{"compound": "orthorhombic Ac2Al2Ge (actinium aluminum germanide)", "space_group": "Cmcm, orthorhombic", "method": "DFT (r2SCAN)", "DOS at the Fermi level [per eV per atom]": 0.45}
{"compound": "tetragonal AgCu2NbSe4 (silver copper niobium selenide)", "space_group": "P-42m, tetragonal", "method": "r²SCAN and r²SCAN+rVV10", "remark": "signs depend on the cell's orientation", "electronic contribution to the Pockels coefficient r41 [pm/V]": 0.76, "electronic contribution to the Pockels coefficient r63 [pm/V]": 0.68}
{"compound": "tetragonal Ir-Co-Pt compound Ir2CoPt", "space_group": "P4mm, tetragonal", "system": "parallel spins", "method": "WC", "electronic density of states near the Fermi level (within about 0.4 eV) [states/eV per atom]": 1.169, "spin polarisation near the Fermi level [%]": -14.15, "largest atomic spin magnetic moment [Bohr magnetons]": 1.461}
{"compound": "Re3Co", "space_group": "P63/mmc", "method": "DFT (r2SCAN)", "calculated density [g cm⁻³]": 18.93, "energy above the convex hull of competing phases [meV atom⁻¹]": -9, "cohesive energy per atom [eV/atom]": 6.85, "DOS(EF) [per eV per atom]": 0.68}
{"compound": "MgZnS2", "space_group": "P3m1", "system": "3 + 3 superlattice", "method": "mTASK", "conduction-band effective mass [mₑ]": 0.33}
{"compound": "tetragonal Mg2AgGaTe4 (magnesium silver gallium telluride)", "space_group": "I-42m, tetragonal", "system": "under uniaxial strain of +4.5% in the [001] direction, other dimensions fixed", "method": "AM05", "calculated electronic band gap [eV]": 1.06}
{"compound": "NbVO4", "space_group": "C2/c", "method": "r²SCAN+U", "size of the V NMR quadrupolar coupling CQ [MHz]": 9.54, "highest-frequency V NQR line [MHz]": 1.99}
{"compound": "tetragonal Al2TeSe2", "space_group": "I41md, tetragonal", "system": "interstitial tellurium", "method": "r²SCAN+rVV10 with HSE06 band edges", "(2+/0) CTL above the VBM [eV]": 0.39, "(2+/0) CTL below the CBM [eV]": 2.90, "(0/−) CTL above the VBM [eV]": 2.49, "(0/−) CTL below the CBM [eV]": 0.80, "(−/2−) CTL above the VBM [eV]": 2.88, "(−/2−) CTL below the CBM [eV]": 0.40}
{"compound": "orthorhombic AuSnTe (gold tin telluride)", "space_group": "Pca21, orthorhombic", "method": "r²SCAN+rVV10", "interband ε2 at 0.5 eV": 56, "interband ε2 at 0.75 eV": 36, "interband ε2 at 1 eV": 18, "interband ε2 at 1.25 eV": 23, "interband ε2 at 1.5 eV": 30, "interband ε2 at 2 eV": 26}
{"compound": "amorphous Si–N–H (45 at.% Si, 15 at.% N and 40 at.% H, mass density 2.065 g cm⁻³)", "method": "r²SCAN+rVV10", "remark": "a learned potential made the glass", "minimum thermal conductivity at 300 K (Cahill-Pohl model) [W/mK]": 1.2, "Cahill-Pohl lower limit to the thermal conductivity at high T [W/mK]": 1.5, "longitudinal acoustic velocity [km s⁻¹]": 6.76, "vT [km s⁻¹]": 3.81}
{"compound": "4H-zinc sulphide", "system": "sulfur on the zinc site, Wyckoff site 2b, x = 1/3, y = 2/3, z = 0.25", "method": "hybrid DFT (HSE06)", "(2+/+) CTL above the VBM [eV]": 0.23, "(2+/+) CTL below the CBM [eV]": 3.17, "(+/0) CTL above the VBM [eV]": 0.72, "(+/0) CTL below the CBM [eV]": 2.69, "(0/−) CTL above the VBM [eV]": 2.02, "(0/−) CTL below the CBM [eV]": 1.38}
{"compound": "tetragonal palladium sulfide", "system": "phosphorus-for-sulfur substitution, defect formation energy minimized over growth conditions", "method": "r²SCAN with HSE06 band edges", "formation energy with the Fermi level at midgap [eV]": 0.85}